DFT results

r2SCAN run on orthorhombic AlMg₄Sc₃ (Immm, orthorhombic) finished: magnetic moment per formula unit = 0.00 μB
r2SCAN run on orthorhombic lithium digermanate (Li₂Ge₂O₅) (Ccc2, orthorhombic) finished: net magnetic moment = 0.00 μB/formula unit
PBE run on orthorhombic FeCo (Cmmm, orthorhombic) finished: net magnetic moment = 4.40 μB per formula unit
r2SCAN run on orthorhombic Al₄₀GaSc₂₃O₉₆ (C222, orthorhombic) finished: total magnetic moment = 0.00 μB per formula unit
r2SCAN run on cubic GaNiSi (F-43m, cubic) finished: total magnetic moment = 0.00 μB per formula unit
r2SCAN+rVV10 run on Rb2RaMgBr6 (Fm-3m) finished: total spin moment per formula unit = 0.00 μB
PBE+D3 run on tetragonal Fe₁₄Y₂B (P4₂/mnm, tetragonal) finished: magnetic moment per formula unit = 29.60 μB
PBE+U run on monoclinic Hf₂NiNaF₁₁ (C2/m, monoclinic) (remark: another spin order may be lower) finished: magnetic moment per formula unit = 2.00 μB